Simulation summary

Crystal & Space group & Functional & Principal component of the electric field gradient at the gallium site [×10²¹ V/m²] & Ga-site field-gradient asymmetry parameter & Magnitude of the Ga quadrupole coupling constant [MHz] & Highest ν$_{NQR}$(Ga) [MHz] \\
\hline
ordered LaIn$_{0.75}$Ga$_{0.25}$ & Pmm2 & r2SCAN & 3.68 & 0.99 & 15.2 & 8.75 \\